Computed values

compound, symmetry, case, method, remark, result
chalcostibite CuSbS2, Pnma, -, "the study of doping limits (r2SCAN+rVV10, against HSE06's band edges)", -, n-type doping limit below the conduction-band bottom 0.63 eV; p-type doping limit above the valence-band top -0.25 eV
zinc indium selenide (Zn3In2Se6), No. 146, -, HSE06 hybrid DFT, -, calculated least direct gap 1.89 eV; calculated band gap with spin-orbit coupling 1.80 eV
intermetallic Mg2TiGa, No. 123, -, r2SCAN meta-GGA, -, colour CIELAB (L*) 80; colour CIELAB (a*) -5; colour CIELAB (b*) 9; colour CIELAB (C*) 10
intermetallic La3Mg3Pt2Cu, No. 189, -, r2SCAN meta-GGA, -, phonon-limited resistivity at 300 K 46.0 μΩ cm
TiPd4, I4/m, on the lattice of CrPd4, r2SCAN meta-GGA, -, mean distance to the nearest neighbour 2.742 Å; mean distance from the Ti site to its 12 nearest neighbours 2.754 Å
bismuth magnesium tin sulfide (Bi2MgSnS5), No. 156, -, r2SCAN meta-GGA, -, formation energy -0.65 eV per atom
LiN2O6Rb, No. 115, -, r2SCAN meta-GGA, -, magnetic moment 0.00 μB per atom
intermetallic CoPt2, No. 164, -, r2SCAN meta-GGA, -, largest spin moment within a sphere 2.19 μB
RbKCeCl6, P-31c, -, r2SCAN+rVV10, -, mean Bader basin volume (Rb) 28.8 Å³; mean Bader basin volume (K) 21.8 Å³; mean Bader basin volume (Ce) 17.6 Å³; mean Bader basin volume (Cl) 36.9 Å³
bismuth vanadium oxide (Bi4V2O11), No. 2, "O-site F (F_O), site 2i at 0.02 0.76 0.49, in the growth that favours it most", r2SCAN with HSE06 band edges, further charges may be stable, formation energy with Fermi level at valence band top (charge +1) -1.92 eV
β-Ga2O3, No. 12, Ti-In pair (Ti_Ga–In_Ga), PBE0, -, binding energy (positive if they attract) (In_Ga(0) + Ti_Ga(+1) → In_Ga–Ti_Ga(+1)) 0.03 eV; binding energy (positive if they attract) (In_Ga(0) + Ti_Ga(0) → In_Ga–Ti_Ga(0)) 0.01 eV
PSe2Ti2, No. 186, -, r2SCAN meta-GGA, the magnetic order is undecided, magnetic moment 0.03 μB per atom